Calculated properties

DFT-r2SCAN run on tetragonal MgTa2Pd9 (space group P4/mmm, #123) finished: energy above the ground-state hull = 15 meV/atom, energy of cohesion = 5.06 eV per atom, total DOS at the Fermi energy = 0.20 per eV per atom, unrenormalized Sommerfeld coefficient γ_0 = 5.6 mJ/(mol K²), mass density = 12.23 g/cm³, heat of formation with spin-orbit effects included = -0.517 eV per atom
DFT-r2SCAN run on tetragonal Pt5AuP (space group P4/mmm, #123) finished: energy above the ground-state hull = 28 meV/atom, energy of cohesion = 5.22 eV per atom, total DOS at the Fermi energy = 0.63 per eV per atom, unrenormalized Sommerfeld coefficient γ_0 = 10.43 mJ/(mol K²), mass density = 18.3 g/cm³, heat of formation with spin-orbit effects included = -0.173 eV per atom
DFT-r2SCAN run on tetragonal Zr2CoRu (space group P4/mmm, #123) finished: energy above the ground-state hull = 17 meV/atom, energy of cohesion = 6.10 eV per atom, total DOS at the Fermi energy = 0.49 per eV per atom, unrenormalized Sommerfeld coefficient γ_0 = 4.60 mJ/(mol K²), mass density = 8.37 g/cm³
DFT-r2SCAN run on cubic Dy3AlC (space group Pm-3m, #221) finished: vibrational entropy S_vib at T = 50 K = 26.5 J/(mol K), vibrational entropy S_vib at T = 100 K = 69.5 J/(mol K), vibrational entropy S_vib at T = 200 K = 133.5 J/(mol K), vibrational entropy S_vib at T = 298 K = 177.5 J/(mol K), vibrational entropy S_vib at T = 600 K = 260.5 J/(mol K), vibrational entropy S_vib at T = 1000 K = 323.0 J/(mol K)